First-principles data

[r²SCAN+rVV10] C7H7N2NdO8 [P-1, #2]: B/G = 2.27, compressional wave velocity = 4.36 km s⁻¹, transverse wave speed c_T = 2.30 km s⁻¹, average sound velocity = 2.57 km s⁻¹, Debye temperature (Θ_D) = 356 K, minimal lattice thermal conductivity (k_min) = 1.1 W m-1 K-1
[r²SCAN+rVV10] Sn3Sb [P4/mmm, #123] (remark: metallic, and in good metals electrons carry most of the heat): B/G = 2.47, compressional wave velocity = 3.58 km s⁻¹, transverse wave speed c_T = 1.83 km s⁻¹, average sound velocity = 2.05 km s⁻¹, Debye temperature (Θ_D) = 201 K, minimal lattice thermal conductivity (k_min) = 0.43 W m-1 K-1
[DFT-r2SCAN] Sc4Co3In [P4/mmm, #123] (remark: metallic, and in good metals electrons carry most of the heat): B/G = 1.49, compressional wave velocity = 5.53 km s⁻¹, transverse wave speed c_T = 3.29 km s⁻¹, average sound velocity = 3.64 km s⁻¹, Debye temperature (Θ_D) = 419 K, minimal lattice thermal conductivity (k_min) = 1.0 W m-1 K-1
[DFT-r2SCAN] Cu2O(SO4) [Pnnm]: B/G = 2.44, compressional wave velocity = 4.91 km s⁻¹, transverse wave speed c_T = 2.53 km s⁻¹, average sound velocity = 2.83 km s⁻¹, Debye temperature (Θ_D) = 360 K, minimal lattice thermal conductivity (k_min) = 1.0 W m-1 K-1
[DFT-r2SCAN] HfZrCu4Al2 [P-6m2, #187] (remark: metallic, and in good metals electrons carry most of the heat): B/G = 1.81, compressional wave velocity = 5.58 km s⁻¹, transverse wave speed c_T = 3.15 km s⁻¹, average sound velocity = 3.51 km s⁻¹, Debye temperature (Θ_D) = 422 K, minimal lattice thermal conductivity (k_min) = 1.1 W m-1 K-1
[DFT-r2SCAN] La4CuSn8 [Pmm2] (remark: metallic, and in good metals electrons carry most of the heat): B/G = 1.80, compressional wave velocity = 3.75 km s⁻¹, transverse wave speed c_T = 2.12 km s⁻¹, average sound velocity = 2.36 km s⁻¹, Debye temperature (Θ_D) = 230 K, minimal lattice thermal conductivity (k_min) = 0.48 W m-1 K-1
[r²SCAN+rVV10] Ta3Te4S2 [C2/m] (remark: metallic, and in good metals electrons carry most of the heat): B/G = 1.39, compressional wave velocity = 2.87 km s⁻¹, transverse wave speed c_T = 1.74 km s⁻¹, average sound velocity = 1.92 km s⁻¹, Debye temperature (Θ_D) = 195 K, minimal lattice thermal conductivity (k_min) = 0.41 W m-1 K-1
[DFT-r2SCAN] Lu2MoO6 [I-42m, #121]: B/G = 2.97, compressional wave velocity = 5.30 km s⁻¹, transverse wave speed c_T = 2.55 km s⁻¹, average sound velocity = 2.87 km s⁻¹, Debye temperature (Θ_D) = 359 K, minimal lattice thermal conductivity (k_min) = 1.0 W m-1 K-1
[DFT-r2SCAN] Na2CuAs [Cmcm, #63]: B/G = 1.63, compressional wave velocity = 4.11 km s⁻¹, transverse wave speed c_T = 2.39 km s⁻¹, average sound velocity = 2.65 km s⁻¹, Debye temperature (Θ_D) = 287 K, minimal lattice thermal conductivity (k_min) = 0.66 W m-1 K-1
[DFT-r2SCAN] Y3Fe4B4C3 [I4/mmm] (remark: metallic, and in good metals electrons carry most of the heat): B/G = 1.39, compressional wave velocity = 6.55 km s⁻¹, transverse wave speed c_T = 3.97 km s⁻¹, average sound velocity = 4.39 km s⁻¹, Debye temperature (Θ_D) = 570 K, minimal lattice thermal conductivity (k_min) = 1.5 W m-1 K-1
[r²SCAN+U] Sr3Mn2VO9 [P2/c, #13]: B/G = 1.78, compressional wave velocity = 7.01 km s⁻¹, transverse wave speed c_T = 3.97 km s⁻¹, average sound velocity = 4.42 km s⁻¹, Debye temperature (Θ_D) = 584 K, minimal lattice thermal conductivity (k_min) = 1.6 W m-1 K-1
[r²SCAN+U] Rb2MnF6 [Fm-3m, #225]: B/G = 2.23, compressional wave velocity = 3.01 km s⁻¹, transverse wave speed c_T = 1.59 km s⁻¹, average sound velocity = 1.78 km s⁻¹, Debye temperature (Θ_D) = 207 K, minimal lattice thermal conductivity (k_min) = 0.52 W m-1 K-1